LiCrB2O5(OH) (C2) was studied in r2SCAN+U, where its formation energy equals -2.20 eV per atom. AgPt (Pmmn) was studied in r2SCAN meta-GGA, where its atomic volume equals 16.2 A^3/atom. Sr$_2$BaS$_3$ (Immm) (temperature: 300 K) was studied in r2SCAN+rVV10, where its phonon frequency below which 50% of the heat is carried for a grain size of 100 nm equals 73 1/cm and its phonon frequency below which 90% of the heat is carried for a grain size of 100 nm equals 136 1/cm. TmPr$_2$Na$_3$Se$_6$ (C2/m) was studied in r2SCAN+rVV10 (remark: 4f levels left out), where its E above hull equals 8 meV/atom and its mass density equals 5.22 g cm⁻³. Within r2SCAN+rVV10, TlHgInCl4 (C2/m) is found to have an E above hull of 144 meV/atom, a cohesion energy of 2.63 eV per atom, a mass density of 4.20 g cm⁻³ and an E$_{form}$ (SOC) of -1.021 eV per atom. Pt$_3$CsS$_4$ (P6/mmm) was studied in DFT (PBEsol), where its calculated bandgap equals 0.00 eV. Mn$_{12}$Ti (P$\bar{4}$m2) was studied in r2SCAN meta-GGA, where its formation energy equals 0.07 eV per atom. Holes trapped by the film itself in a-Al$_{0.4286}$N$_{0.1429}$O$_{0.4286}$ (arithmetic mean over sites) was studied in r2SCAN meta-GGA (remark: the same calculation in HSE06 failed its lab check in oxides; a learned potential made the glass), where its double donor level (2+/+) above E$_v$ equals 0.22 eV, its donor level (+/0) above E$_v$ equals 0.37 eV and its transition level (2+/0) above E$_v$ equals 0.30 eV. Within r2SCAN meta-GGA, BaSrBiO4 (I4mm) is found to have a shortest Bi–O bond length of 2.16 angstrom, a shortest Sr–O bond length of 2.41 angstrom and a shortest Ba–O bond length of 2.44 angstrom. Within r2SCAN+rVV10 with HSE06 band edges, P42/mnm FeF2(101) on P42/mnm MgF2(101) is found to have a band offset VBM(FeF$_2$) − VBM(MgF$_2$) of 4.63 eV and a band offset CBM(FeF$_2$) − CBM(MgF$_2$) of -1.29 eV. Within r2SCAN+U, GaMoF6 (R-3) is found to have an elastic constant C$_{11}$ of 67.6 GPa, an elastic constant C$_{12}$ of -7.3 GPa, an elastic constant C$_{13}$ of 33.1 GPa, an elastic constant C$_{33}$ of 94.6 GPa, an elastic constant C$_{44}$ of 58.5 GPa and an elastic constant C$_{14}$ of -28.5 GPa. Within r2SCAN meta-GGA, Sr4PdSn (C2/c) is found to have an average net Bader charge per Sr atom of 1.17 e, an average net Bader charge per Pd atom of -2.12 e and an average net Bader charge per Sn atom of -2.54 e.